Calculated properties

We ran DFT-r2SCAN on the (001) In2Cu2SeS3 surface (C2, no. 5) (outermost layer S, subsurface In, from the bulk band edges) and found that its surface electron affinity is 5.01 eV.

We ran DFT-r2SCAN on Ru2LaSi2 (I4/mmm, no. 139) and found that its shear modulus is 79.3 GPa, its Young's modulus is 197 GPa, its Poisson ratio is 0.24, its density is 7.38 g/cm³, its hydrostatic bulk modulus is 119 GPa and its universal anisotropy index is 0.44.

We ran r2SCAN+rVV10 on GeP (R3m) (at 300 K) and found that its frequency below which heat is carried in 100 nm grains (50%) is 101 cm-1 and its frequency below which heat is carried in 100 nm grains (90%) is 157 cm-1.

We ran DFT-r2SCAN on the (001) Cu4Nd3Ge4 surface (Immm, no. 71) (outermost layer NdGe2, subsurface Nd) and found that its work function is 3.99 eV.

When SnGaAu2Sr (P4/nmm, no. 129) is calculated with DFT-r2SCAN, the unscreened plasma energy of free electrons is 5.26 eV, the least unscreened plasma energy over polarisations is 2.90 eV, the lowest plasmon is 12.13 eV, the plasmonic quality −ε1/ε2 at 633 nm is 0.65, the sunlight absorbed by an opaque piece is 33 % and the daylight through a 10 nm film is 30 %.

When Ir5Ti (Cmmm, no. 65) is calculated with DFT-r2SCAN, the unscreened plasma energy of free electrons is 5.65 eV, the least unscreened plasma energy over polarisations is 4.16 eV, the plasmonic quality −ε1/ε2 at 633 nm is 0.11, the sunlight absorbed by an opaque piece is 30 %, the daylight through a 10 nm film is 10 % and the width of hyperbolic range is 0.00 eV.

When La6AsS5 (C2/m, no. 12) is calculated with r2SCAN+rVV10, the shear modulus is 44.4 GPa, the Young's modulus is 113 GPa, the Poisson ratio is 0.28, the density is 5.70 g/cm³, the hydrostatic bulk modulus is 84.2 GPa and the universal anisotropy index is 2.0.

When monolayer HfS2 on Ti2CCl2 is calculated with r2SCAN+rVV10, the unrelaxed work of separation is 0.240 J/m², the spacing is 3.313 Å, the work function of the contact is 4.638 eV and the change of vacuum level on adding the sheet is 0.502 eV.

When SrMgAuSn2 (I-4m2) is calculated with DFT-r2SCAN, the resistivity times mean free path along worst axis is 28.0 ×10⁻¹⁶ Ω m².

When AlSrLiF6 (LiSAF) is calculated with DFT-r2SCAN, the lattice constant a is 5.059 Å and the lattice constant c is 10.291 Å. Measurements on AlSrLiF6 (P-31c) find a = 5.084, c = 10.21 Å (LiCaAlF6 type).

We ran DFT-HSE06 on SnBaGe3O9 (P-6c2, no. 188) and found that its calculated least direct gap is 5.00 eV, its calculated band gap with spin-orbit coupling is 4.88 eV and its calculated least direct gap with spin-orbit coupling is 4.99 eV.

When the point defect Mo_Al in melt-quenched amorphous Al40O60 (at.%) is calculated with DFT-HSE06 (remark: this method failed its lab check; a learned potential made the glass), the standard deviation over sites of the transition level above valence band (+3/+2) is 0.28 eV, the standard deviation over sites of the transition level above valence band (+2/+1) is 0.24 eV, the standard deviation over sites of the transition level above valence band (+1/0) is 0.28 eV and the standard deviation over sites of the transition level above valence band (0/-1) is 0.73 eV.

When Sr3CoScO6 (R-3c) is calculated with r2SCAN+U, the gap slope with pressure is 6.6 meV/GPa, the calculated gap slope with log volume is -0.85 eV, the calculated least direct gap slope with log volume is -1.07 eV and the hydrostatic bulk modulus is 130 GPa.

When Ag5RbCl8 (P-1, no. 2) is calculated with r2SCAN+rVV10 shifted to the HSE06 gap, the calculated onset above band gap is 0.06 eV, the onset of direct absorption at 10 per μm is 0.57 eV and the efficiency of an ideal solar cell 0.5 μm thick by direct absorption is 14.7 %.

When Bi3Sn3Ti10 (P-62m, no. 189) is calculated with DFT-r2SCAN, the plasma frequency is 1.86 eV, the rms Fermi velocity is 2.09 ×10⁵ m/s, the resistivity times mean free path is 32.3 ×10⁻¹⁶ Ω m², the lowest plasma frequency is 1.41 eV, the highest plasma frequency is 2.53 eV and the resistivity times mean free path along best axis is 18.3 ×10⁻¹⁶ Ω m².

When KRaSiO4H (P2_1, no. 4) is calculated with DFT-r2SCAN, the nearest neighbours (H–O) is 1.00 Å, the nearest neighbours (Si–O) is 1.61 Å, the nearest neighbours (K–O) is 2.62 Å and the nearest neighbours (Ra–O) is 2.71 Å.